Calculated properties

W4CrFePtCu in P-1, triclinic; r2SCAN; volume 14.6 Å³ per atom
CaY5Ag4 in P4/mmm, tetragonal; r2SCAN; absorption of a small sphere in water (400 to 700 nm) 37 μm²/μm³; absorption of a small sphere in water (700 to 1350 nm) 6.9 μm²/μm³
La3SbS6 in Cmc21, orthorhombic, substitutional tin impurity at the antimony site; DD-RSH-CAM; transition level above valence band (+1/-1) 1.15 eV; transition level below conduction band (+1/-1) 1.03 eV
SrMnIrAs2 in I-4m2, tetragonal; r2SCAN; sizes of spin moments (with spin-orbit coupling, Mn) 3.54 μB